[DFT (r2SCAN)] Al35AuN36 (P3m1): unit cell volume (72 atoms) = 758.9 Å³
[DFT (r2SCAN)] Ag2GeO3 (Imm2): unit cell volume = 170.8 Å³, number of atoms in the cell = 12
[DFT (r2SCAN)] In2Ti2Al3Sb7 (R3m): unit cell volume (hexagonal axes, Z = 3) = 1258 Å³
[DFT-PBEsol] OsO4 (C2/c): unit cell volume = 365.6 Å³, number of atoms in the cell = 20
[optB88-vdW] SnZn2SSe2 (Imm2): unit cell volume (12 atoms) = 255.7 Å³
[rigid-ion Morse (force field)] TiSiO4 (P321): unit cell volume = 226.1 Å³, number of atoms in the cell = 12, volume per atom = 18.84 Å³
[r2SCAN+rVV10] SnSbSe3 (P2_1/m): unit cell volume = 267.3 Å³, number of formula units Z = 2
[SevenNet-l3i5 (machine-learned potential)] Al5CuMoW (P4/mmm): unit cell volume = 117.7 Å³, number of atoms in the cell = 8
[PBEsol+U] InCuS2 (P6_3/mmc): unit cell volume (Z = 2) = 180.8 Å³
[DFT-PBE] VTaCN (P3m1): unit cell volume (Z = 1) = 40.90 Å³, volume per atom = 10.23 Å³
[rigid-ion Morse (force field)] Zn2SnGeO6 (R3): unit cell volume (hexagonal axes) = 313.5 Å³, number of atoms in the cell = 30
[DFT (r2SCAN)] Ag2Ca (P6/mmm): unit cell volume = 70.53 Å³, number of formula units Z = 1, volume per atom = 23.51 Å³
[DFT (r2SCAN)] IrCr5 (Cmmm): unit cell volume (Z = 2) = 160.4 Å³, volume per atom = 13.37 Å³
[PET-OMAD-S (machine-learned potential)] Zn4CdMgS6 (P3m1): unit cell volume (Z = 1) = 247.7 Å³, volume per atom = 20.64 Å³
[SevenNet-l3i5 (machine-learned potential)] Ni2CeSiGe (I4mm): unit cell volume (10 atoms) = 160.8 Å³
[DFT (r2SCAN)] Ca2AuP (Fm-3m): unit cell volume (16 atoms) = 362.9 Å³
[PET-OMAD-S (machine-learned potential)] BiTlCs2F6 (Fm-3m): unit cell volume = 926.5 Å³, number of atoms in the cell = 40
[BEEF-vdW] beta-FeB (Pnma): unit cell volume (Z = 4) = 64.72 Å³
[SevenNet-l3i5 (machine-learned potential)] Ni2Te (P6_3/mmc): unit cell volume (Z = 2) = 95.43 Å³
[SevenNet-l3i5+D3(BJ) (machine-learned potential)] Dy2Si2O7 (C2/m): unit cell volume (Z = 2) = 288.8 Å³, volume per atom = 13.13 Å³
[revTPSS] α-MnAs (P63/mmc): unit cell volume (4 atoms) = 61.60 Å³
[DFT-PBEsol] Zr2Si (I4/mcm): unit cell volume (Z = 4) = 226.2 Å³
[DFT-PBEsol] AlInPAs (Pmm2): unit cell volume (4 atoms) = 96.06 Å³
[DFT (r2SCAN)] Tl3Mg2ZnF9 (P-3m1): unit cell volume = 205.8 Å³, number of atoms in the cell = 15
[hybrid DFT (HSE06)] LiNi3O4 (Cmmm): unit cell volume (Z = 2) = 140.0 Å³, volume per atom = 8.750 Å³
[DFT (r2SCAN)] Hg4MgSeTe4 (Imm2): unit cell volume (20 atoms) = 672.9 Å³
[DFT (r2SCAN)] ZrBaN2 (P4/nmm): unit cell volume (8 atoms) = 146.1 Å³, volume per atom = 18.26 Å³
[mBEEF] Na2TlBr3 (Immm): unit cell volume = 369.9 Å³, number of atoms in the cell = 12
[DFT (r2SCAN)] NbScSi (P4/nmm): unit cell volume = 111.8 Å³, number of formula units Z = 2
[DFT (r2SCAN)] Rb6HgO4 (P63mc): unit cell volume (Z = 2) = 502.9 Å³
[PET-MAD-S 1.6 (machine-learned potential)] Nb2CN (Imm2): unit cell volume (8 atoms) = 90.02 Å³, volume per atom = 11.25 Å³
[r2SCAN+rVV10] BeAl2Ge2As4 (P-421m): unit cell volume = 1539 Å³, number of atoms in the cell = 72, volume per atom = 21.38 Å³